With PBEsol, we obtain for CoNi2ZnN [P4/mmm] a current-weighted carrier mean free path ℓ (300 K) of 5.3 nm and a current polarization (j_maj − j_min)/(j_maj + j_min) of 35 %.

Calculations on Ni3Pt4Zn [I4/mmm] with PBEsol yield a current-weighted carrier mean free path ℓ (300 K) of 14 nm and a current polarization (j_maj − j_min)/(j_maj + j_min) of 55 %.

Calculations on L21 Co2CrAl with PBEsol yield a current-weighted carrier mean free path ℓ (300 K) of 1.8 nm and a current polarization (j_maj − j_min)/(j_maj + j_min) of 100 %.

With PBEsol, we obtain for L12 MnZn3 [Pm-3m] a current-weighted carrier mean free path ℓ (300 K) of 11 nm and an absolute value of the transport spin polarization of 0.0 %.